{"compound": "CaAgSi3", "space_group": "I4mm", "method": "DFT-PBEsol", "remark": "without LO-TO splitting", "top zone-centre optical mode [cm-1]": 382}
{"compound": "orthorhombic CsPbBr3", "system": "uniaxial strain ∥ [010]: -0.8%", "method": "DFT (r2SCAN)", "remark": "without LO-TO splitting", "top zone-centre optical mode [cm-1]": 148}
{"compound": "Mn2Bi", "space_group": "P4/nmm", "method": "DFT (r2SCAN)", "remark": "not the ground state; without LO-TO splitting", "top zone-centre optical mode [cm-1]": 178}
{"compound": "1T-TiTe2", "space_group": "P-3m1", "system": "+0.5% uniaxial strain along [1-100]", "method": "HSE06+D3(BJ)", "remark": "without LO-TO splitting", "top zone-centre optical mode [cm-1]": 313}